Calculated properties

formula	symmetry	functional	magnetic moment [μB per formula unit]
BiGe$_{3}$Te$_{2}$	R$\bar{3}$m	r2SCAN+D4	0.00